Calculated properties

Within r²SCAN, MnFe2Ir in I4/mmm is found to have an energy above hull of 83 meV/atom, a cohesive energy of 5.08 eV/atom, a states at Fermi level of 0.51 per eV per atom, an unenhanced Sommerfeld coefficient of 4.84 mJ/(mol K²), a density of 11.52 g/cm³ and a formation energy with spin-orbit coupling of -0.159 eV/atom.
Within r²SCAN, cubic Co₇Nb in Fm3̄m is found to have an energy above hull of 124 meV/atom, a cohesive energy of 4.85 eV/atom, a states at Fermi level of 0.73 per eV per atom, an unenhanced Sommerfeld coefficient of 13.76 mJ/(mol K²) and a density of 9.10 g/cm³.
monoclinic Pd₂Ni₂ZrHf₂P₄ in Pm was studied in r²SCAN, where its energy above hull equals 46 meV/atom, its cohesive energy equals 5.54 eV/atom, its states at Fermi level equals 0.17 per eV per atom, its unenhanced Sommerfeld coefficient equals 4.4 mJ/(mol K²), its density equals 8.74 g/cm³ and its formation energy with spin-orbit coupling equals -1.036 eV/atom.
cubic Fe₂₁Nb₂B₆ in Fm3̄m was studied in r²SCAN, where its energy above hull equals 54 meV/atom, its cohesive energy equals 5.27 eV/atom, its states at Fermi level equals 0.68 per eV per atom, its unenhanced Sommerfeld coefficient equals 46.4 mJ/(mol K²) and its density equals 7.67 g/cm³.
tetragonal Ti₄N₃ in I4/mmm was studied in r²SCAN, where its energy above hull equals 42 meV/atom, its cohesive energy equals 6.46 eV/atom, its states at Fermi level equals 0.52 per eV per atom, its unenhanced Sommerfeld coefficient equals 8.61 mJ/(mol K²) and its density equals 5.15 g/cm³.
monoclinic Al₃Pd₄Mg₂ in C2/m was studied in r²SCAN, where its energy above hull equals 59 meV/atom, its cohesive energy equals 4.15 eV/atom, its states at Fermi level equals 0.32 per eV per atom, its unenhanced Sommerfeld coefficient equals 6.93 mJ/(mol K²) and its density equals 6.60 g/cm³.
Within r²SCAN, tetragonal AlMo₃V₄ in P4/mmm is found to have an energy above hull of 42 meV/atom, a cohesive energy of 5.06 eV/atom, a states at Fermi level of 0.55 per eV per atom, an unenhanced Sommerfeld coefficient of 10.40 mJ/(mol K²) and a density of 7.52 g/cm³.
Within r2SCAN+U, K2Cu2IrO6 in R-3m is found to have an energy above hull of 123 meV/atom, a states at Fermi level of 0.36 per eV per atom, an unenhanced Sommerfeld coefficient of 9.3 mJ/(mol K²), a density of 5.23 g/cm³ and a formation energy with spin-orbit coupling of -1.055 eV/atom.
tetragonal Fe₄Y₃B₄C₃ in I4/mmm was studied in r²SCAN, where its energy above hull equals 59 meV/atom, its cohesive energy equals 6.01 eV/atom, its states at Fermi level equals 0.29 per eV per atom, its unenhanced Sommerfeld coefficient equals 9.7 mJ/(mol K²) and its density equals 5.62 g/cm³.
Within r²SCAN, orthorhombic Ru₆WSc₅ in Cmmm is found to have an energy above hull of 0.0 meV/atom, a cohesive energy of 6.05 eV/atom, a states at Fermi level of 0.42 per eV per atom, an unenhanced Sommerfeld coefficient of 12.0 mJ/(mol K²), a density of 8.79 g/cm³ and a formation energy with spin-orbit coupling of -0.559 eV/atom.
Within r²SCAN, YAgAs2 in P4/nmm is found to have an energy above hull of 49 meV/atom, a cohesive energy of 4.04 eV/atom, a states at Fermi level of 0.20 per eV per atom, an unenhanced Sommerfeld coefficient of 1.88 mJ/(mol K²) and a density of 7.02 g/cm³.
tetragonal Al₈Fe₄Sr in I4/mmm was studied in r²SCAN, where its energy above hull equals 13 meV/atom, its cohesive energy equals 4.03 eV/atom, its states at Fermi level equals 0.48 per eV per atom, its unenhanced Sommerfeld coefficient equals 14.7 mJ/(mol K²) and its density equals 4.38 g/cm³.
Ca2TiIrO6 in P21/c was studied in r²SCAN, where its energy above hull equals 23 meV/atom, its cohesive energy equals 5.95 eV/atom, its states at Fermi level equals 0.39 per eV per atom, its unenhanced Sommerfeld coefficient equals 9.1 mJ/(mol K²), its density equals 6.12 g/cm³ and its formation energy with spin-orbit coupling equals -2.668 eV/atom.
V7Co6 in R-3m was studied in r²SCAN, where its energy above hull equals 73 meV/atom, its cohesive energy equals 4.78 eV/atom, its states at Fermi level equals 0.99 per eV per atom, its unenhanced Sommerfeld coefficient equals 30.2 mJ/(mol K²) and its density equals 7.74 g/cm³.
hexagonal Ag₂Mg₃Sc in P6₃/mmc was studied in r²SCAN, where its energy above hull equals 34 meV/atom, its cohesive energy equals 2.63 eV/atom, its states at Fermi level equals 0.63 per eV per atom, its unenhanced Sommerfeld coefficient equals 8.88 mJ/(mol K²) and its density equals 4.60 g/cm³.
tetragonal Ga₃Au₄PdSr₂ in P4̄m2 was studied in r²SCAN, where its energy above hull equals 82 meV/atom, its cohesive energy equals 3.60 eV/atom, its states at Fermi level equals 0.39 per eV per atom, its unenhanced Sommerfeld coefficient equals 9.1 mJ/(mol K²), its density equals 9.93 g/cm³ and its formation energy with spin-orbit coupling equals -0.620 eV/atom.
orthorhombic Ba₈Si₆Bi in Pbcn was studied in r²SCAN, where its energy above hull equals 3 meV/atom, its cohesive energy equals 3.74 eV/atom, its states at Fermi level equals 0.09 per eV per atom, its unenhanced Sommerfeld coefficient equals 3.3 mJ/(mol K²), its density equals 4.63 g/cm³ and its formation energy with spin-orbit coupling equals -0.635 eV/atom.
Within r²SCAN, rhombohedral Pt₂RhLa in R3̄m is found to have an energy above hull of 16 meV/atom, a cohesive energy of 6.07 eV/atom, a states at Fermi level of 0.66 per eV per atom, an unenhanced Sommerfeld coefficient of 6.24 mJ/(mol K²), a density of 13.91 g/cm³ and a formation energy with spin-orbit coupling of -0.878 eV/atom.
SrPdIn5 in P4/mmm was studied in r²SCAN, where its energy above hull equals 43 meV/atom, its cohesive energy equals 3.01 eV/atom, its states at Fermi level equals 0.37 per eV per atom, its unenhanced Sommerfeld coefficient equals 6.16 mJ/(mol K²) and its density equals 7.29 g/cm³.
Na2FeOsO6 in C2/m was studied in r2SCAN+U, where its energy above hull equals 13 meV/atom, its states at Fermi level equals 0.22 per eV per atom, its unenhanced Sommerfeld coefficient equals 5.2 mJ/(mol K²), its density equals 5.88 g/cm³ and its formation energy with spin-orbit coupling equals -1.584 eV/atom.
Within r²SCAN, orthorhombic dimolybdenum nitride (Mo2N) in Pbcn is found to have an energy above hull of 45 meV/atom, a cohesive energy of 5.67 eV/atom, a states at Fermi level of 0.62 per eV per atom, an unenhanced Sommerfeld coefficient of 4.41 mJ/(mol K²) and a density of 9.36 g/cm³. Experimentally, Mo2N (phase not stated) has a density of 9.46 g/cm³.
hexagonal SnCuCe in P6₃/mmc was studied in r²SCAN, where its energy above hull equals 9 meV/atom, its cohesive energy equals 4.31 eV/atom, its states at Fermi level equals 0.15 per eV per atom, its unenhanced Sommerfeld coefficient equals 1.08 mJ/(mol K²), its density equals 7.30 g/cm³ and its formation energy with spin-orbit coupling equals -0.596 eV/atom.
Within r²SCAN, Mn2TiGe in Fm-3m is found to have an energy above hull of 160 meV/atom, a cohesive energy of 4.03 eV/atom, a states at Fermi level of 0.56 per eV per atom, an unenhanced Sommerfeld coefficient of 5.28 mJ/(mol K²) and a density of 6.83 g/cm³.
Within r²SCAN, monoclinic SnAl₂V₆ in C2/m is found to have an energy above hull of 116 meV/atom, a cohesive energy of 4.41 eV/atom, a states at Fermi level of 0.68 per eV per atom, an unenhanced Sommerfeld coefficient of 14.31 mJ/(mol K²), a density of 5.92 g/cm³ and a formation energy with spin-orbit coupling of -0.133 eV/atom.
tetragonal GaPt₄La₂Ge₃ in P4̄m2 was studied in r²SCAN, where its energy above hull equals 0.0 meV/atom, its cohesive energy equals 5.56 eV/atom, its states at Fermi level equals 0.50 per eV per atom, its unenhanced Sommerfeld coefficient equals 11.7 mJ/(mol K²), its density equals 11.49 g/cm³ and its formation energy with spin-orbit coupling equals -1.039 eV/atom.
HfZrNiAs in P21/m was studied in r²SCAN, where its energy above hull equals 3 meV/atom, its cohesive energy equals 5.81 eV/atom, its states at Fermi level equals 0.48 per eV per atom, its unenhanced Sommerfeld coefficient equals 4.48 mJ/(mol K²), its density equals 9.65 g/cm³ and its formation energy with spin-orbit coupling equals -0.915 eV/atom.
Within r2SCAN+rVV10, monoclinic TlKAs₂ in Pm is found to have an energy above hull of 61 meV/atom, a cohesive energy of 2.64 eV/atom, a states at Fermi level of 0.08 per eV per atom, an unenhanced Sommerfeld coefficient of 0.76 mJ/(mol K²), a density of 5.54 g/cm³ and a formation energy with spin-orbit coupling of -0.281 eV/atom.
tetragonal ZnNi₇Sb₂ in I4/mmm was studied in r²SCAN, where its energy above hull equals 97 meV/atom, its cohesive energy equals 3.97 eV/atom, its states at Fermi level equals 0.71 per eV per atom, its unenhanced Sommerfeld coefficient equals 16.6 mJ/(mol K²), its density equals 8.74 g/cm³ and its formation energy with spin-orbit coupling equals -0.054 eV/atom.
Within r²SCAN, Hf5Ru4Zn in P4/mmm is found to have an energy above hull of 8 meV/atom, a cohesive energy of 6.58 eV/atom, a states at Fermi level of 0.15 per eV per atom, an unenhanced Sommerfeld coefficient of 3.6 mJ/(mol K²), a density of 13.29 g/cm³ and a formation energy with spin-orbit coupling of -0.741 eV/atom.
Within r²SCAN, tetragonal CuCrTi₂ in P4/mmm is found to have an energy above hull of 73 meV/atom, a cohesive energy of 4.20 eV/atom, a states at Fermi level of 0.90 per eV per atom, an unenhanced Sommerfeld coefficient of 8.44 mJ/(mol K²) and a density of 6.06 g/cm³.
Within r2SCAN+rVV10, hexagonal MoVS₄ in P6̄m2 is found to have an energy above hull of 7 meV/atom, a cohesive energy of 4.89 eV/atom, a states at Fermi level of 0.12 per eV per atom, an unenhanced Sommerfeld coefficient of 1.62 mJ/(mol K²) and a density of 4.26 g/cm³.
Within r²SCAN, NiPdTe3 in Cmc21 is found to have an energy above hull of 46 meV/atom, a cohesive energy of 3.35 eV/atom, a states at Fermi level of 0.52 per eV per atom, an unenhanced Sommerfeld coefficient of 6.10 mJ/(mol K²), a density of 8.05 g/cm³ and a formation energy with spin-orbit coupling of -0.236 eV/atom.